Simulation summary

* Au3Mg [I4/mmm]: DFT-PBEsol unit cell volume 135.4 Å³, number of atoms in the cell 8
* HfZr$_7$O$_{16}$ [P1]: DFT-r2SCAN unit cell volume 272.6 Å³, number of formula units Z 1
* BaMoBiO6 [P312]: DFT-PBEsol unit cell volume 148.4 Å³, number of atoms in the cell 9
* KTlTe$_3$ [Imm2]: DFT-r2SCAN unit cell volume 361.3 Å³, number of atoms in the cell 10
* LaCeAsTe [P2$_1$/m]: DFT-PBE unit cell volume (Z = 2) 247.6 Å³
* Al4HfTiO10 [Amm2]: DFT-PBEsol unit cell volume 338.8 Å³, number of formula units Z 2, volume per atom 10.59 Å³
* SnRu$_2$Se$_2$Cl$_4$ [C2/m]: DFT-r2SCAN unit cell volume (18 atoms) 411.1 Å³, volume per atom 22.84 Å³
* Al$_2$Ga$_3$P$_5$ [I$\bar{4}$m2]: PET-OMat-S+D3(BJ) (machine-learned potential) unit cell volume 404.1 Å³, number of formula units Z 2